Simulation summary

Crystal & Symmetry & Functional & Lowest optical phonon at the zone centre (negative if imaginary) [cm⁻¹] \\
\hline
SbSO$_{3}$F & P2$_{1}$/m, No. 11 & HSE06 & 16.96 \\
Sn$_{2}$SiGe$_{3}$ & P3m1, No. 156 & HSE06 & 45.72 \\
AgNb$_{2}$ & Fmmm, No. 69 & HSE06 & 71.21 \\
Cu$_{5}$Sc & F$\bar{4}$3m, No. 216 & r2SCAN & 95.17 \\